Formula & Symmetry & Functional & Formation energy [eV/atom] \\
\hline
rhombohedral PdIr3GeSi3 & #146 & r²SCAN-L & -0.3 \\